Simulation summary

AM05 predicts that PbSnTe2 (space group R-3m) has a cell volume (hexagonal axes, 12 atoms) of 390.0 Å³.
LDA gives germanium telluride (GeTe) (space group Ibam) a volume of the conventional unit cell of 544.2 Å³, a number of atoms in the cell of 16 and a volume per atom of 34.01 Å³.
HSE06 predicts that Cs2CaCl2I2 (space group I4/mmm) has a conventional cell volume (Z = 2) of 587.9 Å³.
HSEsol predicts that Cu2Si2S5 (space group C2) has a cell volume V of 330.7 Å³, a number of formula units Z of 2 and a volume per atom of 18.37 Å³.
GFN1-xTB (tight binding) gives GaAlP2 (space group P3m1) a unit cell volume (4 atoms) of 87.72 Å³.
r2SCAN+rVV10 predicts that Ag2HgSnTe3S (space group Cm) has a volume of the conventional unit cell (Z = 2) of 491.4 Å³.
r2SCAN+rVV10 predicts that inverse spinel zinc orthostannate (space group Imma) has a volume of the unit cell of 322.8 Å³ and a number of formula units Z of 4.
PBEsol predicts that InGa2Sb3 (space group C222) has a unit-cell volume (24 atoms) of 732.1 Å³.